At the r²SCAN level, Na3MnOS3 [Cmc21] shows a formation energy of -1.23 eV/atom. According to r²SCAN, MnNi12Si12 [Pmmm] has a formation energy of -0.42 eV/atom. According to r2SCAN+U, tetragonal SrMg30FeO32 [P4/mmm] has a formation energy of -2.95 eV/atom. According to r2SCAN+U, orthorhombic CeZr2F11 [Ibam] has a formation energy of -4.17 eV/atom. At the r²SCAN level, monoclinic Ta4RhPt3 [C2/m] shows a formation energy of -0.66 eV/atom. According to HSE06, trigonal Mg2Pb3SnS6 [P3m1] (remark: doubtful: it includes the strain energy of another functional's geometry) has a formation energy of -0.78 eV/atom. According to PBEsol, SiZr2TiO8 [Cmm2] has a formation energy of -3.11 eV/atom. According to r²SCAN, cubic NiRh3 [Pm-3m] (spin polarization neglected) has a formation energy of 0.09 eV/atom. According to optPBE-vdW, trigonal Ta3TiV2C6 [P3m1] has a formation energy of -0.66 eV/atom. At the HSE06 level, orthorhombic MgGe2O5 [Cmcm] shows a formation energy of -1.94 eV/atom. According to r2SCAN+rVV10, orthorhombic RbInTe [Cmcm] has a formation energy of -0.82 eV/atom. According to r2SCAN+U, monoclinic Sr7Cu16CdO24 [P2/m] has a formation energy of -1.50 eV/atom.